Computed values

DFT-r2SCAN predicts that Sc<sub>2</sub>CuSn<sub>6</sub> (space group Cmmm) has a DOS at the Fermi level of 0.32 per eV per atom.